IrEuGe3 in I4mm by AM05 → volume of the unit cell (10 atoms) 191.6 Å³, volume per atom 19.16 Å³
RhCoMn2Ti2Si2 in P-4m2 by r2SCAN meta-GGA → volume of the conventional unit cell 96.08 Å³, number of atoms in the cell 8
BeCu2S2 in P41212 by r2SCAN meta-GGA → conventional cell volume (Z = 4) 322.0 Å³
ZnVTi in P21/m by r2SCAN meta-GGA → volume of the unit cell (6 atoms) 89.82 Å³
PH5F4 in Cm by r²SCAN+D4 → unit cell volume (Z = 2) 204.0 Å³, volume per atom 10.20 Å³
Ti3AlN4 in C2/m by DFT (PBE) → unit cell volume (16 atoms) 149.5 Å³, volume per atom 9.345 Å³
BaBiPO6 in P312 by DFT (PBEsol) → volume of the conventional unit cell (9 atoms) 130.6 Å³
Pb4Te3S in Pm-3m by DFT (PBE) → volume of the conventional unit cell (8 atoms) 269.1 Å³, volume per atom 33.63 Å³
AlCuAg in P-3m1 by HSE06 hybrid DFT → volume of the conventional unit cell 88.53 Å³, number of atoms in the cell 6
Cu2Rh2ScHfSi4 in C222 by r²SCAN+SOC → volume of the conventional unit cell (20 atoms) 293.9 Å³
AuZn3 in Pm-3m by MS-PBEl → volume of the conventional unit cell 58.40 Å³, number of atoms in the cell 4
CrRh6Ir2 in C2/m by r2SCAN meta-GGA → volume of the unit cell (18 atoms) 247.0 Å³
SrTi4(PO4)6 in R-3 by r²SCAN+U → unit cell volume (hexagonal axes, 105 atoms) 1361 Å³
witherite (barium carbonate) in Pnma by AM05 → unit cell volume (Z = 4) 305.6 Å³
C15H10O2 in P-1 by rVV10 → unit-cell volume 500.6 Å³, number of formula units Z 2, volume per atom 9.270 Å³
Fe4ErSrO7 in C2 by PBE+U → volume of the conventional unit cell 358.8 Å³, number of formula units Z 2, volume per atom 13.80 Å³
hexagonal tantalum diboride by r2SCAN meta-GGA → volume of the conventional unit cell 27.42 Å³, number of formula units Z 1
AlGaP2 in R3m by MACE-MPA-0+D3(BJ) (machine-learned potential) → unit-cell volume (hexagonal axes, 24 atoms) 484.8 Å³, volume per atom 20.20 Å³
TaVO5 in Pnma by r2SCAN meta-GGA → volume of the unit cell (28 atoms) 399.6 Å³
PdPtNb6 in P4/mmm by DFT (PBE) → volume of the unit cell 138.5 Å³, number of formula units Z 1
Al2NP in P3m1 by DFT (PBEsol) → unit-cell volume 59.74 Å³, number of formula units Z 1
LaGeO2Br in I4mm by revTPSS → cell volume V 181.2 Å³, number of atoms in the cell 10
BiCsBr2 in P4/mmm by r2SCAN meta-GGA → unit cell volume (4 atoms) 147.2 Å³
DyCu4Al8 in I4/mmm by r2SCAN meta-GGA → cell volume V 387.9 Å³, number of formula units Z 2
Zn8CdMg15Se16S8 in P1 by r²SCANh → unit cell volume 1147 Å³, number of formula units Z 1
AuAg2Pd5 in Cmmm by EAM (force field) → volume of the conventional unit cell (16 atoms) 247.1 Å³
Ru3MoGd2 in P63/mmc by r2SCAN meta-GGA → conventional cell volume (Z = 2) 219.4 Å³
CoNiY2O6 in P21/c by r²SCAN+U → cell volume V (Z = 2) 213.4 Å³, volume per atom 10.67 Å³
In3BiTe4 in I4/mmm by r²SCAN+rVV10 → cell volume V (16 atoms) 495.4 Å³
CuNiIr2 in P-6m2 by DFT (PBE) → volume of the unit cell 53.27 Å³, number of formula units Z 1
lanthanum yttrium oxide in P3m1 by DFT (PBE) → unit cell volume 76.31 Å³, number of atoms in the cell 5
Hg8SeS3Te4 in C2 by Stillinger-Weber (force field) → cell volume V 943.6 Å³, number of formula units Z 2